| formula | symmetry | method | remark | result |
|---|---|---|---|---|
| amorphous silicon-arsenic-antimony-selenium (9 at.% Si, 44 at.% As, 17 at.% Sb and 30 at.% Se) | - | r2SCAN+rVV10 | a learned potential made the glass | vibrational entropy at 300 K 4.73 k_B per atom; ZPE 29.0 meV per atom |
| CuGa4 | Cmcm | r²SCAN | - | ΔE_hull 64 meV per atom; E_coh 3.05 eV/atom; total density of states (TDOS) at E_F 0.34 per eV per atom; band value of the electronic specific heat coefficient 4.00 mJ/(mol K²); density 6.71 g/cm^3 |
| BaNiAs | P63/mmc | r²SCAN | - | ΔE_hull 77 meV per atom; E_coh 4.00 eV/atom; total density of states (TDOS) at E_F 0.80 per eV per atom; band value of the electronic specific heat coefficient 5.67 mJ/(mol K²); density 6.27 g/cm^3 |
| SrMg3Ni | Pm-3m | r²SCAN | - | ΔE_hull 82 meV per atom; E_coh 2.36 eV/atom; total density of states (TDOS) at E_F 0.49 per eV per atom; band value of the electronic specific heat coefficient 5.75 mJ/(mol K²); density 2.95 g/cm^3 |
| Mn2Al5 | P63/mmc | r²SCAN | - | ΔE_hull 12 meV per atom; E_coh 3.72 eV/atom; total density of states (TDOS) at E_F 0.28 per eV per atom; band value of the electronic specific heat coefficient 4.62 mJ/(mol K²); density 3.97 g/cm^3 |
| ScNb2Al4 | I4/mmm | PBEsol+DMFT | - | Sommerfeld coefficient γ 7.462 mJ/(mol K²) |
| Sc8Fe2Au | C2/m | r²SCAN | - | ΔE_hull 162 meV per atom; E_coh 4.17 eV/atom; total density of states (TDOS) at E_F 0.68 per eV per atom; band value of the electronic specific heat coefficient 17.7 mJ/(mol K²); density 4.80 g/cm^3; formation energy E_f calculated with spin–orbit coupling (SOC) -0.088 eV/atom |
| Mg2Pt9Ga | P4/mmm | r²SCAN | - | ΔE_hull 7 meV per atom; E_coh 5.35 eV/atom; total density of states (TDOS) at E_F 0.79 per eV per atom; band value of the electronic specific heat coefficient 22.3 mJ/(mol K²); density 17.2 g/cm^3; formation energy E_f calculated with spin–orbit coupling (SOC) -0.537 eV/atom |
| UPu2F8 | C2/m | r2SCAN+U | - | ΔE_hull 127 meV per atom; total density of states (TDOS) at E_F 0.90 per eV per atom; band value of the electronic specific heat coefficient 23.3 mJ/(mol K²); density 7.28 g/cm^3; electronic density of states N(E_F) with SO coupling 0.92 per eV per atom |
| ErCoSi | Pnma | PBEsol+DMFT at 600 K with a fixed double counting | 4f levels left out | proportion of states on the magnetic ions at the poorer edge of the DMFT band gap, defined as 0 if the gap is absent or set by a broad band 0.00 %; electronic heat capacity coefficient by DMFT 6.72 mJ/(mol K²) |
| ordered Zr0.5Ti0.5Ta0.5Nb0.5 | F-43m | r²SCAN | - | ΔE_hull 90 meV per atom; E_coh 6.10 eV/atom; total density of states (TDOS) at E_F 1.25 per eV per atom; band value of the electronic specific heat coefficient 5.90 mJ/(mol K²); density 8.97 g/cm^3; formation energy E_f calculated with spin–orbit coupling (SOC) 0.085 eV/atom |
| CuNi2O4 | Fd-3m | r²SCAN | - | ΔE_hull 0.0 meV per atom; E_coh 4.51 eV/atom; total density of states (TDOS) at E_F 0.62 per eV per atom; band value of the electronic specific heat coefficient 10.22 mJ/(mol K²); density 6.09 g/cm^3 |
| Rb6AlSb3 | P21/m | r2SCAN+rVV10 | - | constant-volume heat capacity at 50 K 165 J/(mol K); constant-volume heat capacity at 100 K 215 J/(mol K); constant-volume heat capacity at 200 K 238 J/(mol K); constant-volume heat capacity at 298 K 244 J/(mol K); constant-volume heat capacity at 600 K 248 J/(mol K); constant-volume heat capacity at 1000 K 249 J/(mol K) |
| Ti3Sn | Pm-3m | PBEsol+DMFT | - | Sommerfeld coefficient γ 18.604 mJ/(mol K²) |
| In2Ta2NbS6 | R32 | r²SCAN | - | ΔE_hull 2 meV per atom; E_coh 5.17 eV/atom; total density of states (TDOS) at E_F 0.25 per eV per atom; band value of the electronic specific heat coefficient 6.4 mJ/(mol K²); density 5.89 g/cm^3; formation energy E_f calculated with spin–orbit coupling (SOC) -1.081 eV/atom |
| Co4PdGa5 | P4/mmm | r²SCAN | - | ΔE_hull 28 meV per atom; E_coh 3.97 eV/atom; total density of states (TDOS) at E_F 0.34 per eV per atom; band value of the electronic specific heat coefficient 8.1 mJ/(mol K²); density 9.37 g/cm^3 |